First-principles data

Sn(NH₃)₂Br₂ in C2 by DFT-r2SCAN → theoretical bandgap energy 2.97 eV